Simulation summary

Within r2SCAN with HSE06 band edges, the O_S defect in AuAsOS [P21] (2a (0.22, 0.2, 0.81)) is found to have a (0/2-) level relative to the valence band maximum of 2.13 eV and a (0/2-) level's depth below the conduction band minimum of 0.74 eV.

a Sc2NbCrC3(1 0 -1) slab [C2/m] was studied in DFT-r2SCAN, where its E_vac − E_F equals 3.18 eV.

Cu3P4S3Br3 [Pnma] was studied in DFT-r2SCAN, where its E(VB) − E(VB−1) equals 0.06 eV.

P42/nmc ZrO2(101) on I-42d CuAlS2(101), fit 2 was studied in r2SCAN+rVV10, where its ideal work of separation equals 1.29 J/m^2, its shortest nearest-neighbor distance across the interface equals 1.69 Å and its interface dipole barrier equals -1.41 eV.

Within r2SCAN+U, Co2Pt2O7 [Fd-3m] is found to have a Co 3d PDOS at E_F (states/eV/Co atom) of 0.12, a Pt 5d PDOS at E_F (states/eV/Pt atom) of 0.55 and an O 2p PDOS at E_F (states/eV/O atom) of 0.35.

Au4Al [P213] was studied in DFT-r2SCAN, where its superconducting gap Δ equals 0.22 meV, its relative spread of SC gap values equals 13 %, its London length λ_L equals 68 nm, its coherence length equals 300 nm, its phonon-enhanced Sommerfeld coefficient equals 6.5 mJ/(K² mol of formula units) and its total DOS at the Fermi level (both spins) equals 0.34 per eV per atom.

SnTe2 (tin ditelluride) [P21/c] was studied in PBEsol+D3, where its theoretical direct gap E_g,dir equals 0.626 eV.

Y4SbTeSe2 [P2/m] was studied in r2SCAN+rVV10, where its Te 5s-band center vs. E_F (occupied states) equals -12.76 eV, its number of electrons in occupied 5p states per Te atom equals 4.6, its Te 5p-band center vs. E_F (occupied states) equals -4.37 eV, its number of electrons in occupied 4p states per Se atom equals 4.6 and its Se 4p-band center vs. E_F (occupied states) equals -5.27 eV.